DFT results

- cubic Sr2Nb2O7 (space group Fd-3m): GGA-PBEsol (remark: with most of the surface rearranged) particle flatness (Wulff model) 1, equilibrium crystal shape (ECS) elongation 1, Wadell sphericity of the Wulff polyhedron 0.95